Task: estimate the DFT-r2SCAN result for KAsO$_3$ in Pbcn, No. 60 (gap: G0W0, wavelength: 589, thickness: 500).
Answer: computed Kane energy parameter of the lowest vertical band-to-band transition 0.03 eV

Task: estimate the DFT-r2SCAN result for SrCaSi$_2$N$_4$ in I-4, No. 82 (gap: HSE06, wavelength: 589, thickness: 500).
Answer: computed Kane energy parameter of the lowest vertical band-to-band transition 0.51 eV

Task: estimate the r²SCAN+rVV10 result for K$_2$MgH$_4$ in I4/mmm, No. 139 (gap: HSE06, wavelength: 589, thickness: 500).
Answer: computed Kane energy parameter of the lowest vertical band-to-band transition 0.92 eV

Task: estimate the DFT-r2SCAN result for K$_2$Na$_3$LiSb$_2$ in P-4m2, No. 115 (gap: HSE06, wavelength: 589, thickness: 500).
Answer: computed Kane energy parameter of the lowest vertical band-to-band transition 9.44 eV